r²SCAN+rVV10 run on Rb2LiGdCl6 (Fm-3m) (remark: the magnetic order is undecided) finished: magnetic moment = 7.0 μB per formula unit
DFT-r2SCAN run on Ca2SeS (P-6m2) finished: magnetic moment = 0.00 μB per formula unit
DFT-r2SCAN run on Co5Si2B (I4/mcm) finished: magnetic moment = 5.17 μB per formula unit
rMS-RPBEl run on Tb2O3 (P-3m1) (remark: other calculations of this phase find no net moment) finished: magnetic moment = 12.0 μB per formula unit
DFT-r2SCAN run on MgCdNp2O8 (Cmmm) finished: magnetic moment = 0.00 μB per formula unit
DFT-PBEsol run on RuNi2Ga (P4/mmm) (remark: doubtful) finished: magnetic moment = 0.21 μB per formula unit
r²SCAN+rVV10 run on MgAl2TiO6 (R-3) finished: magnetic moment = 0.00 μB per formula unit
r²SCAN+rVV10 run on Li2WS4 (I-42m) finished: magnetic moment = 0.00 μB per formula unit
DFT-r2SCAN run on Mn2RhP2 (P-4m2) finished: magnetic moment = 0.00 μB per formula unit
r²SCAN+rVV10 run on Ru2P2S (Pbcn) finished: magnetic moment = 0.00 μB per formula unit
MS0 run on ZrHfCrC (P-6m2) (remark: another spin order may be lower) finished: magnetic moment = 1.22 μB per formula unit
r²SCAN+rVV10 run on Mg2Al2SbN5 (P21) finished: magnetic moment = 0.00 μB per formula unit
DFT-PBE run on CaGe(BO3)2 (R-3) finished: magnetic moment = 0.00 μB per formula unit
MGGAC run on RbRuF6 (R-3m) (remark: other calculations of this phase find no net moment) finished: magnetic moment = 3.00 μB per formula unit
DFT-r2SCAN run on Ba2TcO4 (I4/mmm) finished: magnetic moment = 0.00 μB per formula unit
DFT-HSE06 run on PuAs (Fm-3m) (remark: other calculations of this phase find no net moment) finished: magnetic moment = 5.0 μB per formula unit
rev-vdW-DF2 run on Zr3As2Se2 (R-3m) finished: magnetic moment = 0.00 μB per formula unit
DFT-HSE06 run on AgInTe2 (P-4m2) finished: magnetic moment = 0.00 μB per formula unit
PBE+U run on Cs2Cr4O7 (Cm) (remark: another spin order may be lower) finished: magnetic moment = 12.00 μB per formula unit
r²SCAN+rVV10 run on Fe6AlGaGe4 (Immm) (remark: another spin order may be lower) finished: magnetic moment = 11.86 μB per formula unit
rev-vdW-DF2 run on CsTaCl6 (R-3) finished: magnetic moment = 0.00 μB per formula unit
vdW-DF2 run on Y2Fe3Al (P63/mmc) (remark: other calculations of this phase find no net moment) finished: magnetic moment = 4.13 μB per formula unit
DFT-r2SCAN run on YAuTe2 (P3m1) finished: magnetic moment = 0.00 μB per formula unit
DFT-PBEsol run on ZnMn2Te4 (Fd-3m) finished: magnetic moment = 7.87 μB per formula unit
DFT-HSE06 run on β-Ni2P2O7 (remark: other calculations of this phase find no net moment) finished: magnetic moment = 4.00 μB per formula unit
DFT-PBE run on MnCoPdNi (Pmmm) (remark: another spin order may be lower) finished: magnetic moment = 5.72 μB per formula unit
DFT-r2SCAN run on VW4Si3 (I4/mcm) finished: magnetic moment = 0.00 μB per formula unit
DFT-r2SCAN run on InAs finished: magnetic moment = 0.00 μB per formula unit
DFT-r2SCAN run on cubic K2SiF6 (Fm-3m) finished: magnetic moment = 0.00 μB per formula unit
r²SCAN+rVV10 run on NdBN3H3 (P63/m) (remark: 4f moments left out) finished: magnetic moment = 0.00 μB per formula unit
r²SCAN+rVV10 run on Bi2Ge2S7 (P1) finished: magnetic moment = 0.00 μB per formula unit
DFT-r2SCAN run on Pr3Nd2Pt2Bi (Pna21) (remark: 4f moments left out) finished: magnetic moment = 0.00 μB per formula unit